We ran PBEsol on BaMnRuP2 in I-4m2 and found that its net moment is 1.55 μB/formula unit.
When Bi3O14Ru4Sr in C2 is calculated with r²SCAN, the total magnetization per formula unit is 0.67 μ_B.
We ran LDA on S2Se6VW3 in P-6m2 (remark: another spin order may be lower) and found that its total magnetization per formula unit is 0.64 μ_B.
When F6Tl3V in R-3m is calculated with r2SCAN+U, the net moment per formula unit is 2.0 μB.
When Co2YZn3 in Cmmm is calculated with r²SCAN (remark: another spin order may be lower), the magnetic moment per formula unit is 2.62 μB.
We ran r2SCAN+rVV10 on FrLiMnS2 in I-4m2 and found that its magnetic moment per formula unit is 0.00 μB.
When Ag15Ge2N32P15 in P1 is calculated with HSE06, the total spin moment per formula unit is 0.00 μB.
We ran r2SCAN+rVV10 on GdBrCl in P-3m1 and found that its magnetic moment per formula unit is 8.00 μB.
When AsGeMn2 in P-6m2 is calculated with r²SCAN, the total magnetic moment is 6.63 μB/formula unit.
When CHf2Sb2 in P-3m1 is calculated with r²SCAN, the net moment per formula unit is 0.00 μB.
When As2CCa3Ti in P-6m2 is calculated with r²SCAN (remark: not the ground state), the net moment per formula unit is 1.24 μB.
We ran r²SCAN on ErPdSb in F-43m (remark: other calculations of this phase find no net moment) and found that its net moment per formula unit is 2.93 μB.
When C2Cr4SnZn in P-6m2 is calculated with LDA (remark: another spin order may be lower), the total spin moment is 1.92 μB/formula unit.
We ran rev-vdW-DF2 on LiCoPO4 (lithium cobalt phosphate) in I-4 (remark: another spin order may be lower) and found that its net moment is 3.00 μB/formula unit.
We ran r²SCAN on Nd2O3 in P4/mbm (remark: 4f moments left out) and found that its net moment is 0.00 μB/formula unit.
We ran r²SCAN on Al2MgO6Pt in R3 and found that its net moment is 0.00 μB/formula unit.